crystal  space group  method  remark  magnetic moment per formula unit [μB]
MnTe  #194  HSE06  not the ground state  4.52
Rb4MgMoN4  I222  r²SCAN  -  0.00
GdRu$_2$Ge$_2$  #139  r²SCAN  -  7.22
RbNpNbO$_6$  #74  r²SCAN  -  0.00
CeAuGe  #186  TM  other calculations of this phase find no net moment  1.01
BaCu5P3  Cmcm  r²SCAN  -  0.00
FeCoMnNi  #47  WC  not the ground state  4.08
Gd$_2$Ir$_3$Ga  #166  GGA-PBE  -  0.00
FePt$_4$Pd$_4$  #139  OFR2  -  5.51
Ca2MnI6  R-3  LDA  other calculations of this phase find no net moment  5.00
Cs$_2$Ba$_2$V$_3$F$_{12}$  #147  r2SCAN+rVV10  -  0.00
MoCrC$_2$  #25  GGA-PBEsol  -  0.00
RbNiCr$_2$O$_8$  #147  r2SCAN+U  -  1.00
Ba$_3$Cr$_3$N$_8$  #156  r²SCAN  -  0.00
TaReS3Se  P3m1  PBE+D3(BJ)  -  0.18
Ba$_3$Pt$_2$Sb$_3$  #189  r²SCAN  -  0.00
LaTiFe$_4$Si$_4$  #12  r2SCAN+rVV10  another spin order may be lower  3.61
ScCrS$_3$  #161  r2SCAN+rVV10  -  3.0
NbPd$_2$Cu  #123  r²SCAN  another spin order may be lower  1.96
LaLuS$_3$  #62  r²SCAN  -  0.00
CaSiP$_2$  #122  r²SCAN  -  0.00
Cr$_2$F$_5$  #15  r2SCAN+U+rVV10  -  0.00
ScWP$_2$  #143  r2SCAN+rVV10  -  0.00
Zn2Fe(PO4)2·4H2O  P21/c  r2SCAN+U  -  4.0